Computed values

We ran DFT (r2SCAN) on Cu3FeS4 (space group P3m1, No. 156) and found that its net moment per formula unit is 0.00 μB.
When Al2C4Ti2W (space group P63/mmc, No. 194) is calculated with DFT (r2SCAN), the net moment per formula unit is 0.00 μB.